Calculated properties

Calculations on hexagonal MoTe$_{2}$(0001) on BeSe(110), coincidence cell 2 with r2SCAN+rVV10 with HSE06 band edges yield a valence-band edge of MoTe$_{2}$ above that of BeSe of 1.24 eV and a conduction-band edge of MoTe$_{2}$ above that of BeSe of -0.883 eV. With r2SCAN+rVV10 with HSE06 band edges, we obtain for MgO(100) on Cs$_{2}$O(10-14), coincidence cell 3 a valence-band edge of MgO above that of Cs$_{2}$O of -1.10 eV and a conduction-band edge of MgO above that of Cs$_{2}$O of 3.32 eV. With r2SCAN+rVV10 with HSE06 band edges, we obtain for Cmcm La3TaO7(100) on Cmc21 Bi2SiO5(100) a valence-band edge of La$_{3}$TaO$_{7}$ above that of Bi$_{2}$SiO$_{5}$ of 0.820 eV and a conduction-band edge of La$_{3}$TaO$_{7}$ above that of Bi$_{2}$SiO$_{5}$ of 2.01 eV. With r2SCAN+rVV10 with HSE06 band edges, we obtain for CaMg$_{2}$As$_{2}$(0001) on MoSe$_{2}$(0001) a valence-band edge of CaMg$_{2}$As$_{2}$ above that of MoSe$_{2}$ of 0.994 eV and a conduction-band edge of CaMg$_{2}$As$_{2}$ above that of MoSe$_{2}$ of 1.43 eV. Calculations on LiCl(100) on GdNbO$_{4}$(110) with r2SCAN+rVV10 with HSE06 band edges (remark: 4f levels left out) yield a valence-band edge of LiCl above that of GdNbO$_{4}$ of 0.246 eV and a conduction-band edge of LiCl above that of GdNbO$_{4}$ of 2.95 eV. Calculations on HgCdTe$_{2}$(100) [zincblende (110)] on K$_{2}$PtS$_{2}$(001) with r2SCAN+rVV10 with HSE06 band edges yield a valence-band edge of HgCdTe$_{2}$ above that of K$_{2}$PtS$_{2}$ of -0.40 eV and a conduction-band edge of HgCdTe$_{2}$ above that of K$_{2}$PtS$_{2}$ of -2.37 eV. With r2SCAN+rVV10 with HSE06 band edges, we obtain for CuBS$_{2}$(110) on rhombohedral InSe(0001) a valence-band edge of CuBS$_{2}$ above that of InSe of -0.46 eV and a conduction-band edge of CuBS$_{2}$ above that of InSe of 1.15 eV. Calculations on Sr$_{3}$GeO(100) on InAs(110) with r2SCAN+rVV10 with HSE06 band edges yield a valence-band edge of Sr$_{3}$GeO above that of InAs of 0.238 eV and a conduction-band edge of Sr$_{3}$GeO above that of InAs of 0.605 eV. With r2SCAN+rVV10 with HSE06 band edges, we obtain for Ar(100) on CrN(100) a valence-band edge of Ar above that of CrN of -6.40 eV and a conduction-band edge of Ar above that of CrN of 2.40 eV. With r2SCAN+rVV10 with HSE06 band edges, we obtain for F-43m ErNiSb(110) on Pm-3m SrTiO3(110) (remark: 4f levels left out) a valence-band edge of ErNiSb above that of SrTiO$_{3}$ of 3.16 eV and a conduction-band edge of ErNiSb above that of SrTiO$_{3}$ of 0.22 eV. With r2SCAN+rVV10 with HSE06 band edges, we obtain for hexagonal BN(0001) on InP(111)B, coincidence cell 2 a valence-band edge of BN above that of InP of -2.15 eV and a conduction-band edge of BN above that of InP of 1.98 eV. Calculations on CsBr(110) on CaIn$_{2}$P$_{2}$(0001) with r2SCAN+rVV10 with HSE06 band edges yield a valence-band edge of CsBr above that of CaIn$_{2}$P$_{2}$ of -3.95 eV and a conduction-band edge of CsBr above that of CaIn$_{2}$P$_{2}$ of 0.471 eV.